{"compound": "AlBN2", "space_group": "P-4m2", "system": "at 2 GPa", "method": "DD-RSH-CAM", "theoretical smallest direct gap [eV]": 5.310}
{"compound": "AgGa5Al6", "space_group": "C2/m", "method": "r2SCAN meta-GGA", "average QTAIM atomic volume of Ag [Å3]": 20.0, "average QTAIM atomic volume of Ga [Å3]": 18.6, "average QTAIM atomic volume of Al [Å3]": 14.2}
{"compound": "Tl₂AgSbSe₄", "space_group": "C2", "method": "r²SCAN+rVV10", "number of 6s electrons per thallium atom in filled states": 1.9, "occupied Tl 6s band center relative to the valence band maximum [eV]": -4.71, "number of 6p electrons per thallium atom in filled states": 1.0, "number of 4d electrons per silver atom in filled states": 9.8, "occupied Ag 4d band center relative to the valence band maximum [eV]": -3.68, "number of 5s electrons per antimony atom in filled states": 1.5}
{"compound": "Co₂TaGa", "space_group": "Fm3̄m", "method": "r2SCAN meta-GGA", "shear modulus [GPa]": 106, "E [GPa]": 275, "Poisson's ratio ν": 0.29, "ρ_calc [g cm⁻³]": 11.8, "bulk modulus (K) [GPa]": 219, "A^U": 0.67}